Calculated properties

When orthorhombic MnRh₆Al₅ in Cmmm is calculated with PBEsol, the total magnetic moment is 4.45 μB/formula unit.

We ran vdW-DF-cx on 2H-MoTe2 in P63/mmc and found that its total magnetic moment is 0.00 μB/formula unit.

When Sr2IrNbO6 in C2/m is calculated with r2SCAN, the total magnetic moment is 0.00 μB/formula unit.

We ran r2SCAN+rVV10 on monoclinic CuZn₄Te₄Br in Cm and found that its total magnetic moment is 0.00 μB/formula unit.

When trigonal LaPuBr₆ in P3̄ is calculated with r2SCAN (remark: another spin order may be lower), the total magnetic moment is 5.00 μB/formula unit.

When monoclinic Rh₂CoRu₅Ni₄ in Cm is calculated with PBEsol (remark: doubtful: it relaxed to a cell whose proportions differ from the given one's by over 8%; another spin order may be lower), the total magnetic moment is 2.23 μB/formula unit.

When Bi2RuAlO6 in R-3 is calculated with LDA (VWN) (remark: another spin order may be lower), the total magnetic moment is 0.99 μB/formula unit.

We ran r2SCAN0 on monoclinic Sm₂Mn₃Sb₄S₁₂ in C2/m (remark: in its own antiferromagnetic order; 4f moments left out) and found that its total magnetic moment is 0.00 μB/formula unit.

When trigonal ScTeI in P3m1 is calculated with r2SCAN+rVV10, the total magnetic moment is 0.00 μB/formula unit.

We ran LDA (VWN) on rhombohedral MnNi₄ in R3̄m (remark: another spin order may be lower) and found that its total magnetic moment is 1.49 μB/formula unit.

When rhombohedral Sr₃GeO₅ in R3m is calculated with r2SCAN+rVV10, the total magnetic moment is 0.00 μB/formula unit.

We ran r2SCAN on orthorhombic AgPS in Pbcn and found that its total magnetic moment is 0.00 μB/formula unit.

We ran r2SCAN on monoclinic Fe₁₆InGa in C2/m (remark: another spin order may be lower) and found that its total magnetic moment is 42.50 μB/formula unit.

We ran r2SCAN+rVV10 on trigonal MgZr₂CF₄ in P3̄m1 and found that its total magnetic moment is 0.00 μB/formula unit.

When cubic Ca₃BiBr₃ in Pm3̄m is calculated with r2SCAN+rVV10, the total magnetic moment is 0.00 μB/formula unit.

When PbGaB2O5F in Pmn21 is calculated with PBE, the total magnetic moment is 0.00 μB/formula unit.

When rhombohedral barium hexafluoronickelate(IV) (BaNiF₆) in R3̄m is calculated with r2SCAN+rVV10, the total magnetic moment is 0.00 μB/formula unit.

We ran r2SCAN+U on CuFeRh2O5 in Cmc21 and found that its total magnetic moment is 0.00 μB/formula unit.

When rhombohedral NaFe₂NbO₆ in R3 is calculated with r2SCAN+U, the total magnetic moment is 0.00 μB/formula unit.

We ran r2SCAN on monoclinic Fe₃ZnAl₂ in C2/m and found that its total magnetic moment is 0.00 μB/formula unit.

When CaYbZnBiAs in Cmc21 is calculated with HSE06, the total magnetic moment is 0.00 μB/formula unit.

When YMn2Sn2 in I4/mmm is calculated with HSE06 (remark: not the ground state), the total magnetic moment is 8.11 μB/formula unit.

We ran HSE06 on tetragonal Mn₂FePb in P4/mmm (remark: another spin order may be lower) and found that its total magnetic moment is 11.67 μB/formula unit.

We ran r2SCAN+rVV10 on orthorhombic CrSnF₈ in Cmmm (remark: the magnetic order is undecided) and found that its total magnetic moment is 2.0 μB/formula unit.

We ran r2SCAN+rVV10 on trigonal Cs₅Y₆CuSe₁₂ in P321 and found that its total magnetic moment is 0.00 μB/formula unit.

When UNiGa in P-62m is calculated with r2SCAN, the total magnetic moment is 0.00 μB/formula unit.

When monoclinic Sr₃Al₂P₄ in C2/c is calculated with r2SCAN+rVV10, the total magnetic moment is 0.00 μB/formula unit.

When wurtzite cadmium monosulfide is calculated with vdW-DF3-opt2, the total magnetic moment is 0.00 μB/formula unit.

We ran r2SCAN on cubic VPd₆Al in Fm3̄m and found that its total magnetic moment is 0.00 μB/formula unit.

We ran r2SCAN on Ba4Th3PuN8 in R-3m and found that its total magnetic moment is 4.0 μB/formula unit.

We ran MS0 on cubic ReNiSn in P4̄3m and found that its total magnetic moment is 0.38 μB/formula unit.

When CsH in I4/m is calculated with r2SCAN, the total magnetic moment is 0.00 μB/formula unit.